First-principles data

Compound & Symmetry & System & Theory & Remark & Result & lab value \\
\hline
LaNi$_2$Ge$_2$ & I4/mmm & - & r2SCAN meta-GGA & - & upper limit of the phonon spectrum 237 cm^-1 & - \\
Ti$_2$V$_2$CN$_3$ & Pm & - & PET-MAD-S 1.6 (machine-learned potential) & - & frequency of the lowest Γ-point optical mode (negative values denote imaginary frequencies) 157.6 cm^-1 & - \\
MoO3 & P63 & +2.4% biaxial strain in the (10-10) plane, other dimensions held & HSE06 hybrid DFT & - & theoretical E$_{gap}$ 3.5 eV & unstrained MoO3 (Pnma): band gap = 2.9 eV (direct) \\
Na$_4$Ag$_2$AsP & Amm2 & - & r²SCAN shifted to the HSE06 gap & - & theoretical absorption edge offset above E$_g$ 0.33 eV; direct absorption onset at α = 10 μm⁻¹ 1.75 eV; direct contribution to the absorption coefficient at 589 nm 29 per μm; ideal solar cell efficiency for a 0.5 μm thick absorber with direct absorption only 26.7 % & - \\
BaIn$_2$CrF$_8$ & P$\bar{1}$ & - & r²SCAN+U & - & E$_{hull}$ 82 meV per atom; crystallographic density D$_x$ 4.88 g cm⁻³ & - \\
Pm-3m BaNbO3(110) on Pbcn MgTe2O5(110) & - & - & r²SCAN+rVV10 & this method failed a lab check: work of separation & work per unit area to separate the interface into two free surfaces 2.28 J/m^2 & - \\
Tl2AgIrCl6 & P-3m1 & - & r2SCAN meta-GGA & - & frequency of the lowest Γ-point optical mode (negative values denote imaginary frequencies) 32.38 cm^-1 & - \\
CoPt7 & Fm-3m & (110) surface, ending in 4 Pt over CoPt3 & r2SCAN meta-GGA & - & WF 5.1 eV & - \\
IrCuAl2 & Cmme & - & r2SCAN meta-GGA & - & N(E$_F$) with SOC 0.08 per eV per atom; binding energy per atom relative to free atoms (SOC included) 5.07 eV per atom & - \\
C10H12Br2CuN4O2 & P-1 & - & r²SCAN+rVV10 shifted to the HSE06 gap & - & long-wavelength refractive index 1.83; electronic part of the relative permittivity (ε$_{el}$) 3.33; 589 nm refractive index 1.89; long-wavelength Δn 0.258; birefringence (λ = 589 nm) 0.278; direct absorption onset at α = 1 μm⁻¹ 2.77 eV & - \\
SrCa$_2$Pd$_8$Pt & R$\bar{3}$m & - & r2SCAN meta-GGA & - & 11 component of the elastic stiffness tensor in Voigt notation 179 GPa; 12 component of the elastic stiffness tensor in Voigt notation 89.1 GPa; 13 component of the elastic stiffness tensor in Voigt notation 81.5 GPa; 33 component of the elastic stiffness tensor in Voigt notation 204 GPa; 44 component of the elastic stiffness tensor in Voigt notation 39.5 GPa; 14 component of the elastic stiffness tensor in Voigt notation 9.1 GPa & - \\
LaPtIn$_4$Ga$_2$ & P4/mmm & +3% biaxial strain in the (001) plane & vdW-DF-C09 & - & density of states within about 0.2 eV of the Fermi energy 0.355 states/eV per atom & - \\